DFT results

According to LDA, tetragonal Ge3C (P-4m2, no. 115) has a unit-cell volume of 128.4 Å³ and a number of formula units Z of 2.
At the PBE+D3 level, kyanite (Al2SiO5) (P-1, no. 2) shows a conventional cell volume of 298.5 Å³ and a number of atoms in the cell of 32.
According to MS2, B1 YN has a cell volume V (Z = 4) of 116.2 Å³.
According to GFN1-xTB (tight binding), rock salt ZrS (Fm-3m, no. 225) has a unit cell volume (Z = 4) of 164.2 Å³.
According to GAM, cubic Mn3Ir (Pm-3m, no. 221) has a volume of the conventional unit cell (Z = 1) of 63.89 Å³.
According to r²SCAN, BiNbO4 (Pnna) has a volume of the unit cell (Z = 4) of 336.0 Å³ and a volume per atom of 14.00 Å³.
At the r²SCAN level, CsMnTiS3 (P-1) shows a volume of the unit cell of 578.4 Å³ and a number of atoms in the cell of 24.
At the GGA-PBEsol level, NaTbS2 (R-3m) shows a cell volume V (hexagonal axes) of 267.1 Å³ and a number of atoms in the cell of 12.